DFT results

trigonal Sn<sub>3</sub>SeS<sub>5</sub> (P3m1), (0001) plane strained biaxially by +1.5%
functional: rVV10
lowest optical phonon frequency at Γ (imaginary shown as negative): 24.38 cm^-1

Li2SnGeSe3S (Cm), +0.8% biaxial strain in the (100) plane
functional: PBEsol
lowest optical phonon frequency at Γ (imaginary shown as negative): 33.55 cm^-1
direction-averaged optical dielectric constant: 9.449
polarization-averaged long-wavelength refractive index: 3.074

hexagonal VCrIr<sub>3</sub>Mn<sub>3</sub> (P-6m2)
functional: PBEsol
lowest optical phonon frequency at Γ (imaginary shown as negative): 105.5 cm^-1

cubic WFe<sub>2</sub> (Fd-3m)
functional: PBEsol
lowest optical phonon frequency at Γ (imaginary shown as negative): 86.69 cm^-1

rhombohedral ordered GaP<sub>0.25</sub>As<sub>0.25</sub>Sb<sub>0.5</sub> (R3m), pressurized to 4.5 GPa
functional: r2SCAN
lowest optical phonon frequency at Γ (imaginary shown as negative): 39.68 cm^-1

MgCdHg3S5 (R3m)
functional: r2SCAN
lowest optical phonon frequency at Γ (imaginary shown as negative): 19.42 cm^-1

trigonal GaBP<sub>2</sub> (P3m1), uniaxial strain ∥ [1-100]: -1%
functional: PBEsol
lowest optical phonon frequency at Γ (imaginary shown as negative): 113.3 cm^-1

orthorhombic Zr<sub>2</sub>AuZn (Cmmm)
functional: r2SCAN
lowest optical phonon frequency at Γ (imaginary shown as negative): 75.36 cm^-1

FeSeS (Pmn21)
functional: PBEsol
lowest optical phonon frequency at Γ (imaginary shown as negative): 164.5 cm^-1
orientation-averaged phonon thermal conductivity at 300 K: 29.93 W m⁻¹ K⁻¹
directionally averaged lattice thermal conductivity at 300 K without isotope scattering: 33.48 W m⁻¹ K⁻¹

orthorhombic Hf<sub>2</sub>Zr<sub>2</sub>NbN<sub>5</sub> (Imm2)
functional: PBEsol
lowest optical phonon frequency at Γ (imaginary shown as negative): 118.7 cm^-1

Ba2LaNbO6 (I4/m), +1.6% uniaxial strain along [100]
functional: HSE06
lowest optical phonon frequency at Γ (imaginary shown as negative): -69.04 cm^-1

Au3Ag2 (C2/m), at 2 GPa
functional: EAM (force field)
lowest optical phonon frequency at Γ (imaginary shown as negative): 65.71 cm^-1

LaSn2Sb (P4/mmm)
functional: HSE06
lowest optical phonon frequency at Γ (imaginary shown as negative): 49.15 cm^-1

Pd2NiGe4 (R-3m)
functional: r2SCAN
lowest optical phonon frequency at Γ (imaginary shown as negative): 54.64 cm^-1

chalcopyrite MgSiP2 (I-42d), +2% uniaxial strain along [110], other dimensions held
functional: PBEsol
lowest optical phonon frequency at Γ (imaginary shown as negative): 118.6 cm^-1

trigonal CdPbTeO<sub>6</sub> (P312)
functional: PET-OMat-S (machine-learned potential)
lowest optical phonon frequency at Γ (imaginary shown as negative): 61.31 cm^-1